Calculated properties

Ag2GaBSe4 [I-4, tetragonal], point defect Si_Ga, defect formation energy minimized over growth conditions; r2SCAN with HSE06 band edges; defect formation energy at the valence band maximum (q = +1) 0.30 eV; defect formation energy at the valence band maximum (q = 0) 2.18 eV; defect formation energy at the valence band maximum (q = -1) 3.52 eV
BiNiIO6 [P-31c]; r²SCAN; energy above the convex hull 0.0 meV/atom; cohesive energy per atom 3.65 eV per atom; mass density 7.03 g cm⁻³; spin-orbit-corrected formation energy per atom -0.776 eV per atom
Mg(IO3)2 [P2_1, monoclinic]; HSE06; calculated Eg^dir 5.07 eV; calculated band gap with SOC 4.95 eV; calculated minimum vertical band gap in the presence of SOC 5.03 eV
ordered Mg0.75Zn0.25Pt [C2/m, monoclinic], point defect Ca_Mg (next to 8 Pt and 4 Zn), 1 of 12 replaced; HSE06; average DOS within approximately ±0.4 eV of the Fermi level 0.200 states/eV per atom